{"compound": "ordered Hg0.25Zn0.75O", "space_group": "Pmn21", "method": "r²SCAN", "conduction-band effective mass along a [m₀]": 0.060, "electron effective mass along b [m₀]": 0.073, "electron effective mass along the c axis [m₀]": 0.095}
{"compound": "IrPSe", "space_group": "P213", "method": "PET-OMat-S (machine-learned potential)", "lowest q = 0 optical phonon frequency ν_opt (minus sign if imaginary) [cm^-1]": 125.3}
{"compound": "Al0.25Ga0.75N/In0.0625Al0.875Ga0.0625N on GaN(0001)", "method": "HSE06 with spin–orbit coupling", "conduction band offset Ec(In0.0625Al0.875Ga0.0625N) − Ec(Al0.25Ga0.75N) [eV]": 0.616, "theoretical band gap Eg of Al0.25Ga0.75N [eV]": 3.683, "theoretical band gap Eg of In0.0625Al0.875Ga0.0625N [eV]": 4.608}
{"compound": "Ba2CuP2O8", "space_group": "C2/m", "system": "at T = 600 K", "method": "r²SCAN", "median phonon MFP for thermal transport [nm]": 7.2, "thermal-conductivity-weighted median phonon group velocity [km/s]": 2.5, "median lifetime of the phonons responsible for heat conduction [ps]": 2.7}
{"compound": "Nb2ScSr3O9", "space_group": "P-3m1", "method": "r²SCAN", "volume-specific absorption cross-section σ_abs/V of a small sphere in H₂O (400–700 nm) [μm²/μm³]": 1.5, "volume-specific absorption cross-section σ_abs/V of a small sphere in H₂O (700–1350 nm) [μm²/μm³]": 22}
{"compound": "chalcopyrite zinc silicon diphosphide", "method": "diffusion Monte Carlo on cohesion (with LDA's fixed nodes)", "atomisation energy per atom calculated with diffusion QMC [eV atom⁻¹]": 3.48}
{"compound": "Y6Fe9Al5", "space_group": "I4/mcm", "method": "r²SCAN", "nearest-neighbour Fe–Fe distance [Å]": 2.42, "minimum Fe–Al interatomic distance [Å]": 2.49, "minimum Y–Fe interatomic distance [Å]": 3.06, "minimum Y–Al interatomic distance [Å]": 3.20}
{"compound": "monoclinic gallium sesquioxide", "system": "H–N complex (H(i)–N(O))", "method": "HSE06", "total magnetisation (charge state +3) [Bohr magnetons]": 1, "total magnetisation (charge state +2) [Bohr magnetons]": 0, "total magnetisation (charge state 0) [Bohr magnetons]": 0}
{"compound": "SnAg2MgS4", "space_group": "P-42m", "system": "-1% (001) biaxial strain", "method": "PET-OMat-S (machine-learned potential)", "E(ε) − E(0) [meV atom⁻¹]": 0.770, "mean in-plane stress σ∥ (positive = tensile) [GPa]": -0.507}
{"compound": "Y2Pd2Sn", "space_group": "Cmmm", "method": "r²SCAN", "DOS at the Fermi level (SOC included) [per eV per atom]": 0.44}
{"compound": "Fr2NaAlP2", "space_group": "Ibam", "method": "HSE06", "theoretical band-gap energy [eV]": 1.92}
{"compound": "largely disordered PbTi on amorphous HfO2 with 2 O/nm² between them", "method": "r²SCAN", "remark": "a learned potential made the glass", "separated-electrode WF [eV]": 3.924, "rigid work of separation [J m-2]": 2.796}
{"compound": "1T-chromium diselenide", "method": "r2SCAN+rVV10", "optical dielectric constant (real part, 633 nm)": 4.9, "imaginary relative permittivity (2nk) at 633 nm": 6.5}
{"compound": "TiSrSb", "space_group": "I4/mmm", "system": "in the SrScSb lattice", "method": "r²SCAN", "theoretical band-gap energy [eV]": 0.00}
{"compound": "OsMo2B2", "space_group": "Pnnm", "method": "r²SCAN", "elastic stiffness C44 [GPa]": 229, "elastic stiffness C55 [GPa]": 225, "elastic stiffness C66 [GPa]": 107}
{"compound": "Ag2BaTe2", "space_group": "P-1", "method": "r2SCAN+rVV10 shifted to the HSE06 gap", "long-wavelength refractive index": 2.88, "ε∞": 8.32, "refractive index at 589 nm": 3.50, "long-wavelength refractive-index anisotropy": 0.209, "birefringence value (Δn) at λ = 589 nm": 0.378, "direct absorption edge (α = 1 μm⁻¹) [eV]": 1.84}